With DFT (r2SCAN), we obtain for BeZn3S4 (R3m) a density of 3.785 g/cm³, a mean distance to the nearest neighbour of 2.245 Å, a lattice constant a of 3.722 Å, a lattice constant c of 36.59 Å and a shortest distance from Zn to another atom of 2.306 Å.
Calculations on ZnIr$_2$Ti (No. 123) with DFT (r2SCAN) (remark: elastically unstable) yield a density of 14.6 g/cm³.
Calculations on AuScS2 (R-3m) with DFT (r2SCAN) yield a density of 5.59 g/cm³, an energy above competing phases of 23 meV/atom and a cohesive energy of 4.71 eV/atom.
With DFT (r2SCAN), we obtain for Hf$_5$Sc$_3$N$_8$ (No. 166) a density of 10.31 g/cm³, an energy above competing phases of 1 meV/atom, a cohesive energy of 7.24 eV/atom and a states at Fermi level of 0.23 per eV per atom.
Calculations on Cu$_2$PbTeSe$_2$ (No. 36) with r2SCAN+rVV10 yield a density of 6.71 g/cm³, an energy above competing phases of 113 meV/atom, a cohesive energy of 3.41 eV/atom and a states at Fermi level of 0.83 per eV per atom.
With r2SCAN+U, we obtain for CaCu$_2$B$_2$O$_6$ (No. 121) a density of 3.77 g/cm³ and an energy above competing phases of 48 meV/atom.
With DFT (r2SCAN), we obtain for Pd10InHgSe2 (I4/mmm) a density of 10.97 g/cm³, a mean distance to the nearest neighbour of 2.633 Å, a lattice constant a of 5.730 Å, a lattice constant c of 14.18 Å, a mean distance from In to its 12 nearest neighbours of 2.846 Å and a mean distance from Hg to its 12 nearest neighbours of 2.861 Å.
Calculations on CePdAl (P-62m) with DFT (r2SCAN) yield a density of 7.18 g/cm³.